Calculated properties

Crystal	Symmetry	Method	Conventional cell volume (Z = 4) [Å³]
SrPtO3	Imma, No. 74	PBEsol	247.0